## BaPd3P (P4/nmm)
DFT-r2SCAN results
conventional cell volume (Z = 2): 197.0 Å³
volume per atom: 19.70 Å³

## hexagonal-diamond germanium (P63/mmc, hexagonal)
PET-MAD-S 1.6 (machine-learned potential) results
conventional cell volume (4 atoms): 92.12 Å³

## ZnMgSeTe (R3m, rhombohedral)
DFT-PBEsol results
conventional cell volume (hexagonal axes, 12 atoms): 327.0 Å³
volume per atom: 27.25 Å³

## SmHfZr4GeNbO16 (P1, triclinic)
DFT-r2SCAN results
conventional cell volume: 275.8 Å³
number of atoms in the cell: 24
volume per atom: 11.49 Å³

## ZnMgPF (P-6m2, hexagonal)
PET-MAD-S 1.6+D3(BJ) (machine-learned potential) results
conventional cell volume (Z = 1): 67.60 Å³

## Ag12Cu2Zn (Immm, orthorhombic)
DFT-PBEsol results
conventional cell volume (30 atoms): 474.4 Å³

## MgK2ZnF6 (Fm-3m)
PET-MAD-S 1.6 (machine-learned potential) results
conventional cell volume: 515.3 Å³
number of formula units Z: 4
volume per atom: 12.88 Å³

## ScZr2NbC4 (Cmmm)
DFT-r2SCAN results
conventional cell volume: 199.1 Å³
number of atoms in the cell: 16

## HfGaGe (Imma)
DFT-r2SCAN results
conventional cell volume: 211.3 Å³
number of formula units Z: 4
volume per atom: 17.61 Å³

## RaBaBi (I4/mmm)
r²SCAN+rVV10 results
conventional cell volume: 561.2 Å³
number of formula units Z: 4

## InCo4Sc (F-43m, cubic)
DFT-r2SCAN results
conventional cell volume (24 atoms): 332.6 Å³

## lutetium orthotantalate (C2/m, monoclinic)
DFT-HSE06 results
conventional cell volume: 354.5 Å³
number of atoms in the cell: 24

## Zn3Hg2SeTe4 (Imm2, orthorhombic)
DFT (LDA) results
conventional cell volume: 567.8 Å³
number of formula units Z: 2

## B2NP (Pmn21, orthorhombic)
DFT-PBEsol results
conventional cell volume: 68.37 Å³
number of atoms in the cell: 8

## AgCuCs2Po2 (P-4m2, tetragonal)
DFT-PBEsol results
conventional cell volume: 209.1 Å³
number of atoms in the cell: 6

## Ga5Ba6N (R-3c, rhombohedral)
DFT-r2SCAN results
conventional cell volume (hexagonal axes, 72 atoms): 2270 Å³